DFT results

## K$_{2}$ZnP$_{2}$O$_{7}$ (potassium zinc pyrophosphate) (P4$_{2}$/mnm, #136)
r²SCAN results
linear strain along a (%) per 1% increase in volume: 0.26
percent c-axis strain at 1% volumetric strain: 0.48

## Ac$_{4}$SeS$_{3}$Cl$_{4}$ (P$\bar{4}$3m, #215)
r²SCAN results
average ε$_{∞}$: 4.383
long-wavelength index of refraction (isotropic average): 2.094
linear birefringence (e-ray index minus o-ray index): 0.000

## Sr$_{2}$MnHfO$_{6}$ (Fm$\bar{3}$m, #225)
r²SCAN+U results
energy offset ΔE to the next same-spin valence band: 0.00 eV

## BaPd3Sn (Imma), (110) surface
r²SCAN results
WF: 3.65 eV

## RuCu$_{3}$Zn$_{4}$ (P4/mmm, #123)
r²SCAN results
bandwidth of hyperbolic dispersion: 0.00 eV
avg. Im ε$_{inter}$ for λ from 800 to 2500 nm: 41

## In4B9Se9 (P-1)
r²SCAN results
compression modulus: 11 GPa

## LaMgAuZn$_{2}$ (Imm2, #44)
r²SCAN results
formation energy per atom: -0.49 eV per atom

## CoAu2Sn4 (C2/m)
r²SCAN results
net magnetization: 0.10 μB per atom

## MnPb$_{3}$S$_{2}$Te$_{2}$ (R$\bar{3}$m, #166)
PBEsol results
net magnetization: 0.62 μB per atom

## Ba$_{3}$ScInN$_{4}$ (C2/c, #15)
r²SCAN results
formation energy per atom: -0.89 eV per atom

## KTlO (C2/m, #12)
r²SCAN+rVV10 results
mean phonon frequency ⟨ω⟩ for K atoms: 134 cm^-1
mean phonon frequency ⟨ω⟩ for Tl atoms: 76 cm^-1
mean phonon frequency ⟨ω⟩ for O atoms: 293 cm^-1

## Nb$_{4}$MoRh$_{5}$ (Pmmm, #47)
r²SCAN results
remark: metallic, and in good metals electrons carry most of the heat
K/G: 2.75
longitudinal sound velocity: 5.86 km s⁻¹
shear wave velocity: 2.90 km s⁻¹
mean acoustic wave velocity: 3.26 km s⁻¹
characteristic Debye temperature Θ: 390 K
minimum lattice thermal conductivity: 1.0 W/(m·K)

## K(111) [Im$\bar{3}$m]/ZnS(10$\bar{1}$0) [P6$_{3}$mc] [4H polytype], lattice match 3
r²SCAN+rVV10 results
remark: this method failed a lab check: work of separation
interfacial work of separation: 0.855 J/m²

## YB$_{12}$ (yttrium dodecaboride) (Fm$\bar{3}$m, #225)
r²SCAN results
temperature coefficient of resistivity at 300 K: 0.50 % per K
electrical resistivity at 77 K: 0.57 micro-ohm cm
300 K resistivity of a 8 nm line along the most conductive of the three axes: 21 micro-ohm cm
current-weighted carrier mean free path ℓ (300 K): 22 nm
Drude relaxation time at 300 K: 19 fs
Wiedemann–Franz electronic thermal conductivity at 300 K: 83 W/(m·K)

## BaSr$_{2}$Mg (I4/mmm, #139)
r²SCAN results
mean atomic volume: 49.2 Å3/atom

## ZnSnP$_{2}$O$_{7}$ (P$\bar{1}$, #2)
HSE06 results
high-frequency relative permittivity: 2.93
n: 1.71
refractive index anisotropy (Δn): 0.055
below-gap reflectance: 0.069
α$_{e}$: 14.4 Å³ per formula unit